r2SCAN predicts that Au<sub>2</sub>Ir [I4/mmm] has a cell volume V of 98.44 Å³ and a number of atoms in the cell of 6.
SCAN predicts that Cs<sub>2</sub>In<sub>2</sub>Te<sub>6</sub>O<sub>16</sub> [P-1] has a cell volume V (Z = 1) of 472.9 Å³ and a volume per atom of 18.19 Å³.
r2SCAN gives B19 TiPd [Pmma] a cell volume V of 62.12 Å³, a number of atoms in the cell of 4 and a volume per atom of 15.53 Å³.
MS-PBEl gives neptunium monophosphide (NpP) [Fm-3m] a cell volume V (8 atoms) of 172.5 Å³ and a volume per atom of 21.57 Å³.
PBEsol predicts that Zn<sub>2</sub>OS [Pmmn] has a cell volume V (8 atoms) of 107.0 Å³ and a volume per atom of 13.37 Å³.
r²SCAN+rVV10 gives SnK<sub>2</sub>SeS [Pnma] a cell volume V (20 atoms) of 644.2 Å³.
HSE06 predicts that Co<sub>2</sub>SrGe<sub>2</sub> [I4/mmm] has a cell volume V of 172.6 Å³, a number of atoms in the cell of 10 and a volume per atom of 17.26 Å³.
MACE-MPA-0 (machine-learned potential) gives MgSn2Se3 [C2/c] a cell volume V of 618.8 Å³, a number of formula units Z of 4 and a volume per atom of 25.78 Å³.
r²SCAN+rVV10 gives CdLiCsSe<sub>2</sub> [I-4m2] a cell volume V (10 atoms) of 279.2 Å³.
r2SCAN gives Al<sub>2</sub>FeB<sub>2</sub> [P4/mbm] a cell volume V of 94.98 Å³ and a number of atoms in the cell of 10.
r2SCAN gives Nb<sub>4</sub>CaO<sub>8</sub> [Cm] a cell volume V (Z = 6) of 960.2 Å³ and a volume per atom of 12.31 Å³.
MACE-MPA-0 (machine-learned potential) predicts that YLuO<sub>3</sub> [P3m1] has a cell volume V (5 atoms) of 66.34 Å³.
SevenNet-0 (machine-learned potential) predicts that AuPtO<sub>2</sub> [P2/m] has a cell volume V (8 atoms) of 116.9 Å³ and a volume per atom of 14.61 Å³.
r2SCAN predicts that Ga<sub>5</sub>Tl<sub>3</sub>Te<sub>8</sub> [P422] has a cell volume V of 496.3 Å³, a number of formula units Z of 1 and a volume per atom of 31.02 Å³.
r²SCAN+rVV10 predicts that VGeW [I4mm] has a cell volume V (6 atoms) of 86.03 Å³.
PBE predicts that nickel (Ni) [Fm-3m] has a cell volume V (4 atoms) of 43.51 Å³.
PET-OMAD-S (machine-learned potential) gives SnCu<sub>5</sub> [C2/m] a cell volume V of 156.1 Å³ and a number of atoms in the cell of 12.
PBEsol gives Zn<sub>3</sub>STe<sub>2</sub> [C222] a cell volume V (24 atoms) of 595.2 Å³.
SevenNet-0 (machine-learned potential) gives Zn<sub>3</sub>AuPdNi [I4/mmm] (remark: doubtful: it relaxed to a cell whose proportions differ from the given one's by over 8%) a cell volume V of 342.0 Å³, a number of formula units Z of 4 and a volume per atom of 14.25 Å³.
PBEsol+SOC predicts that Lu<sub>3</sub>MgN [Pm-3m] has a cell volume V of 102.7 Å³ and a number of atoms in the cell of 5.
GFN1-xTB (tight binding) gives ordered Zr<sub>0.25</sub>Ti<sub>0.75</sub>N [C2/m] a cell volume V (16 atoms) of 150.2 Å³ and a volume per atom of 9.389 Å³.
PBEsol predicts that YB<sub>2</sub>C<sub>2</sub> [P4/mbm] has a cell volume V (Z = 2) of 99.71 Å³.
HISS predicts that Sn<sub>2</sub>CuNiCo [P3m1] has a cell volume V of 76.17 Å³, a number of atoms in the cell of 5 and a volume per atom of 15.23 Å³.
MACE-MPA-0 (machine-learned potential) predicts that VZr [Pm-3m] has a cell volume V (2 atoms) of 37.02 Å³.
PET-OMat-S (machine-learned potential) gives IrLaC<sub>2</sub> [P4<sub>1</sub>] a cell volume V (Z = 4) of 246.4 Å³ and a volume per atom of 15.40 Å³.
MACE-MPA-0 (machine-learned potential) predicts that TaMoIr2 [P4/mmm] has a cell volume V of 61.95 Å³ and a number of atoms in the cell of 4.
r²SCAN+rVV10 gives MoNbSSe<sub>3</sub> [P3m1] a cell volume V of 249.4 Å³ and a number of formula units Z of 2.
PBEsol predicts that OsNbNa<sub>2</sub>O<sub>6</sub> [R-3] has a cell volume V (hexagonal axes, 30 atoms) of 346.8 Å³.
MACE-MPA-0+D3(BJ) (machine-learned potential) predicts that AlSc<sub>2</sub>Y<sub>2</sub>N<sub>5</sub> [R-3m] has a cell volume V (hexagonal axes) of 356.0 Å³ and a number of atoms in the cell of 30.
r2SCAN predicts that BaCaMgWN4 [I-4] has a cell volume V of 253.9 Å³ and a number of formula units Z of 2.
rev-vdW-DF2 predicts that InGaSe2Te [Cm] has a cell volume V of 521.6 Å³ and a number of formula units Z of 4.
PET-MAD-S 1.6 (machine-learned potential) gives MgCs<sub>2</sub>Cl<sub>4</sub> [I4/mmm] a cell volume V (14 atoms) of 439.7 Å³.